1. Pd5Ni (10-10) surface (space group No. 155), film 5.4 angstroms in thickness: DFT (PBEsol) DOS within ~0.2 eV of E_F 1.864 states/eV per atom, electron spin polarization in an energy window around E_F -54.12 %, largest atomic spin magnetic moment 1.069 μ_B
2. Pb2HgSnTeSe3 (space group Pm): r2SCAN meta-GGA DOS within ~0.2 eV of E_F 0.087 states/eV per atom
3. VAg8 (space group I4/mmm), on the lattice of VPt8: r2SCAN meta-GGA DOS within ~0.2 eV of E_F 0.499 states/eV per atom, electron spin polarization in an energy window around E_F 37.12 %, largest atomic spin magnetic moment 2.670 μ_B
4. ordered ZnSe0.5Te0.5 (space group No. 59): DFT (PBEsol) DOS within ~0.2 eV of E_F 0.325 states/eV per atom
5. ordered WSi1.5Ge0.5 (0 1 0) surface (space group No. 38), film 6.9 angstroms in thickness: optB88-vdW (remark: doubtful) DOS within ~0.2 eV of E_F 0.638 states/eV per atom
6. SmRu2Si2 (space group I4/mmm), (100) surface, 4.2 Å film: PBEsol+SOC DOS within ~0.2 eV of E_F 2.332 states/eV per atom, largest atomic spin magnetic moment 5.386 μ_B, maximum absolute m_orb over all atomic sites 1.893 μ_B
7. UB2C (space group Pmma): DFT (PBEsol) DOS within ~0.2 eV of E_F 1.059 states/eV per atom
8. Sr4ZnAu (space group No. 123): LAK DOS within ~0.2 eV of E_F 1.321 states/eV per atom
9. Ta4Ni (space group No. 87), using the Ta4Rh cell parameters: r2SCAN meta-GGA DOS within ~0.2 eV of E_F 1.052 states/eV per atom
10. ScTiNi4Al2 (space group No. 123), using the ScTiCu4Al2 cell parameters: r²SCAN+rVV10 DOS within ~0.2 eV of E_F 0.659 states/eV per atom
11. Ir2NiCu2Al5 (space group No. 8), using the Co2NiCu2Al5 cell parameters: r2SCAN meta-GGA DOS within ~0.2 eV of E_F 0.329 states/eV per atom
12. Sr2LiPd4Sb3 (space group No. 115): MVS (remark: doubtful) DOS within ~0.2 eV of E_F 0.380 states/eV per atom
13. Pt5CuP (space group No. 123), +2.4% [100] uniaxial strain, lateral dimensions fixed: BEEF-vdW DOS within ~0.2 eV of E_F 0.848 states/eV per atom, strain energy 6.568 meV per atom, uniaxial stress (+ tensile, − compressive) 5.718 GPa
14. Ta2NbCN2 (space group Pm): DFT (PBEsol) DOS within ~0.2 eV of E_F 0.228 states/eV per atom, G_VRH 171.5 GPa, Young's modulus (Voigt–Reuss–Hill average) 432.9 GPa, ħω_p (directional average) 3.642 eV, directionally averaged resistivity–mean free path product 19.83 10⁻¹⁶ Ω m², ν_H 0.262
15. LaAg (space group No. 63): r2SCAN meta-GGA DOS within ~0.2 eV of E_F 0.915 states/eV per atom, Fermi velocity averaged over the Fermi surface 2.997 10⁵ m/s, ħω_p (directional average) 3.091 eV, directionally averaged resistivity–mean free path product 20.80 10⁻¹⁶ Ω m²
16. CaAlAg4 (space group No. 216): r²SCAN-L DOS within ~0.2 eV of E_F 0.444 states/eV per atom
17. Cs3ZnF6 (space group No. 2): vdW-DF3-opt1 DOS within ~0.2 eV of E_F 0.668 states/eV per atom
18. V4GePN2 (space group P-6m2): HSE06 hybrid DFT DOS within ~0.2 eV of E_F 0.484 states/eV per atom
19. Nb4C3 (space group No. 139), using the W4C3 cell parameters: rev-vdW-DF2 DOS within ~0.2 eV of E_F 0.402 states/eV per atom
20. Zn2ZrN2 (space group No. 164), using the Mg2ZrN2 cell parameters: r²SCAN+SOC DOS within ~0.2 eV of E_F 0.094 states/eV per atom
21. Ir4CuAl5 (1 1 0) surface (space group No. 123), film 4.2 angstroms in thickness: r²SCAN+SOC DOS within ~0.2 eV of E_F 0.558 states/eV per atom
22. Mg2Pb3 (space group No. 166): DFT-LDA (remark: doubtful) DOS within ~0.2 eV of E_F 0.482 states/eV per atom
23. V5Pd (space group No. 123): DFT (PBEsol) DOS within ~0.2 eV of E_F 1.105 states/eV per atom
24. KNaGa2Si2 (space group P4mm): DFT (PBEsol) (remark: doubtful) DOS within ~0.2 eV of E_F 0.140 states/eV per atom